First-principles data

| Compound | Space group | Theory | Result |
|---|---|---|---|
| orthorhombic MoO<sub>3</sub> | Pna2<sub>1</sub> | PET-MAD-S 1.6 (machine-learned potential) | cell volume 216.5 Å³; number of formula units Z 4; volume per atom 13.53 Å³ |
| tetragonal TlHBr<sub>2</sub> | I4/mcm | WC | cell volume (16 atoms) 430.3 Å³ |